Task: estimate the r²SCAN result for InMgNa₂ in No. 216.
Answer: real part of the dielectric constant at a wavelength of 633 nm -14 and imaginary part of the dielectric function at 633 nm 40

Task: estimate the r²SCAN result for AlIrSr in No. 57.
Answer: real part of the dielectric constant at a wavelength of 633 nm 4.5 and imaginary part of the dielectric function at 633 nm 18

Task: estimate the r²SCAN result for Sn₂Pd₉Ba₃ in No. 71.
Answer: real part of the dielectric constant at a wavelength of 633 nm -1.2 and imaginary part of the dielectric function at 633 nm 14

Q: What does r²SCAN give for AgPd₂B in No. 160?
A: The real part of the dielectric constant at a wavelength of 633 nm is -1.4 and the imaginary part of the dielectric function at 633 nm is 21.

Task: estimate the r²SCAN result for Au4Al3Sn in Pmm2.
Answer: real part of the dielectric constant at a wavelength of 633 nm -15 and imaginary part of the dielectric function at 633 nm 22

Task: estimate the r²SCAN result for AlAgMg₅ in No. 15.
Answer: real part of the dielectric constant at a wavelength of 633 nm -31 and imaginary part of the dielectric function at 633 nm 18

Task: estimate the r²SCAN result for Pt₅Rh₅V₂ in No. 12.
Answer: real part of the dielectric constant at a wavelength of 633 nm -24 and imaginary part of the dielectric function at 633 nm 45

Q: What does r²SCAN give for HfTaAs in Pnma?
A: The real part of the dielectric constant at a wavelength of 633 nm is 5.2 and the imaginary part of the dielectric function at 633 nm is 23.

Q: What does r²SCAN give for Al₂Ni₄Ca₃ in No. 12?
A: The real part of the dielectric constant at a wavelength of 633 nm is -4.8 and the imaginary part of the dielectric function at 633 nm is 13.

Task: estimate the r²SCAN result for AlNi₂Ca in No. 194.
Answer: real part of the dielectric constant at a wavelength of 633 nm -3.3 and imaginary part of the dielectric function at 633 nm 10

Task: estimate the r²SCAN result for PtPdLa in No. 63.
Answer: real part of the dielectric constant at a wavelength of 633 nm 2.9 and imaginary part of the dielectric function at 633 nm 18

Q: What does r²SCAN give for Ga₂In₂Ba in No. 139?
A: The real part of the dielectric constant at a wavelength of 633 nm is 0.72 and the imaginary part of the dielectric function at 633 nm is 27.